Calculated properties

Crystal, Symmetry, System, Theory, Result
VCr2CoRh4, "I4/mmm, #139", pressure: 3 GPa, PBEsol+DMFT, electronic specific heat coefficient 60.992 mJ/(mol K²)
Nb10FeCo, "I4/mmm, #139", -, PBEsol+DMFT, electronic specific heat coefficient 35.81 mJ/(mol K²)
CuAl5Se8, F-43m, -, r2SCAN, Cv (T = 50 K) 83 J/(mol K); Cv (T = 100 K) 196 J/(mol K); Cv (T = 200 K) 291 J/(mol K); Cv (T = 298 K) 321 J/(mol K); Cv (T = 600 K) 342 J/(mol K); Cv (T = 1000 K) 346 J/(mol K)
Ta3InC, "Cmcm, #63", -, r2SCAN, energy above hull (E_hull) 115 meV/atom; atomisation energy per atom 7.08 eV atom⁻¹; N(EF) 0.40 per eV per atom; band value of the electronic specific heat coefficient 4.70 mJ/(mol K²); density ρ 13.87 g/cm^3; formation energy per atom including spin-orbit coupling -0.323 eV atom⁻¹